Computed values

Rh [Fm-3m, No. 225] | B3LYP | cell volume V: 56.80 Å³ | number of atoms in the cell: 4
K1 Rb1 S1 [Pnma, No. 62] | PBEsol | cell volume V: 378.4 Å³ | number of atoms in the cell: 12
Ru1 Si2 W1 [P-6m2, No. 187] | LDA | cell volume V (Z = 1): 55.84 Å³
O7 Sc1 V1 W1 [P1, No. 1] | r2SCAN+rVV10 | cell volume V (Z = 2): 254.4 Å³ | volume per atom: 12.72 Å³
CaZn2 [P6/mmm] | PBE | cell volume V (3 atoms): 66.01 Å³
Al1 As1 Ga1 N1 [P3m1, No. 156] | PBE | cell volume V (8 atoms): 135.2 Å³ | volume per atom: 16.90 Å³
Be1 Li2 Se2 [P-4m2, No. 115] | r2SCAN+rVV10 | cell volume V: 80.55 Å³ | number of formula units Z: 1 | volume per atom: 16.11 Å³
η-AuSn4 [Ccce, No. 68] | r2SCAN | cell volume V: 506.9 Å³ | number of formula units Z: 4
Al1 Ga1 N3 Sc1 [I4mm, No. 107] | SevenNet-l3i5 (machine-learned potential) | cell volume V: 120.3 Å³ | number of formula units Z: 2
CuPt-ordered In2AsSb | SevenNet-l3i5 (machine-learned potential) | cell volume V (hexagonal axes): 397.4 Å³ | number of formula units Z: 3
F7 Na3 Ti1 [R3m, No. 160] | PBEsol | cell volume V (hexagonal axes): 427.4 Å³ | number of formula units Z: 3
Ag2 Au3 In1 [C2, No. 5] | r2SCAN | cell volume V (Z = 2): 216.8 Å³
Fe3 Mo5 [Cmmm, No. 65] | MACE-MPA-0 (machine-learned potential) | cell volume V: 226.9 Å³ | number of atoms in the cell: 16
In2 S1 Se1 [R3m, No. 160] | PET-OMat-S+D3(BJ) (machine-learned potential) | cell volume V (hexagonal axes, 24 atoms): 665.2 Å³ | volume per atom: 27.72 Å³
CsCl-type RuSi | PET-OMAD-S (machine-learned potential) | cell volume V (2 atoms): 24.61 Å³ | volume per atom: 12.30 Å³
Al1 Cr1 O6 Pr2 [R-3, No. 148] | r2SCAN | cell volume V (hexagonal axes, Z = 3): 335.4 Å³